| Crystal | Symmetry | Case | Theory | Median mean free path of heat-carrying phonons [nm] | Median group speed of heat-conducting phonon modes [km/s] | Median heat-carrier lifetime [ps] |
|---|---|---|---|---|---|---|
| SrZnAsO | P-3m1 | at 600 K | r2SCAN meta-GGA | 30 | 2.5 | 10 |
| Sr3LaMnCrO8 | Amm2 | at 600 K | r2SCAN+U | 20 | 3.5 | 5.4 |
| Gd2SiO4Te | Pbcm | at 600 K | r2SCAN meta-GGA | 5.4 | 1.9 | 3.3 |
| Cu3AsSe4 | I-42m | at 300 K | r2SCAN meta-GGA | 70 | 2.2 | 28 |
| 21H-SiC | P3m1 | at 300 K | r2SCAN meta-GGA | 730 | 6.7 | 110 |
| Sr2BiGaS5 | Cmc21 | at 600 K | r2SCAN+rVV10 | 9.6 | 2.0 | 4.9 |
| saltonseaite (K3NaMnCl6) | - | at 300 K | r2SCAN+U+rVV10 | 9.0 | 2.2 | 3.5 |
| CsGdTe4 | P4/nbm | at 300 K | r2SCAN+rVV10 | 23 | 1.7 | 11 |
| Cu2GaAlSe4 | I-4 | at 300 K | r2SCAN meta-GGA | 240 | 2.5 | 71 |
| Ta2VO6 | C2/m | at 300 K | r2SCAN+U | 26 | 2.8 | 8.1 |
| 2H-MoSeS | - | at 600 K | r2SCAN+rVV10 | 66 | 3.1 | 17 |
| AgCuCdSiSe4 | I-4 | at 300 K | r2SCAN meta-GGA | 43 | 1.7 | 24 |
| AgAuTeS3 | P2_1/m | at 300 K | r2SCAN meta-GGA | 53 | 1.5 | 27 |
| In5P3S3 | Pmm2 | at 300 K | r2SCAN+rVV10 | 57 | 1.8 | 31 |
| mixed-valence perovskite CsAuBr3 | - | at 300 K | r2SCAN+rVV10 | 4.2 | 1.3 | 3.3 |
| GeSbSe | Pnna | at 300 K | r2SCAN+rVV10 | 62 | 1.4 | 34 |
| CaGaIrO6 | P-31c | at 300 K | r2SCAN meta-GGA | 26 | 2.6 | 9.8 |
| GeSiS4 | I-4 | at 300 K | r2SCAN meta-GGA | 51 | 2.5 | 18 |
| BiScO3 | Pnma | at 300 K | r2SCAN meta-GGA | 19 | 2.5 | 9.6 |
| Li4TiO4 | Cmcm | at 300 K | r2SCAN meta-GGA | 26 | 4.1 | 6.4 |
| PrOI | P4/nmm | at 300 K | r2SCAN+rVV10 | 27 | 2.1 | 14 |
| AgCuPSe4 | I-4 | at 300 K | r2SCAN+rVV10 | 11 | 1.5 | 7.1 |
| usovite (Ba2CaMgAl2F14) | - | at 600 K | r2SCAN meta-GGA | 5.5 | 2.3 | 2.2 |
| DyMnO3 | Pnma | at 300 K | r2SCAN+U | 34 | 2.9 | 12 |